Calculated properties

Crystal & Functional & Remark & Ideal work of separation (W$_{sep}$) [J/m2] \\
\hline
FeAl$_3$Si$_2$ (001) [Pbcn] on RbDyO$_2$ (0001) [R-3m] & r2SCAN+rVV10 & this method failed a lab check: work of separation & 0.425 \\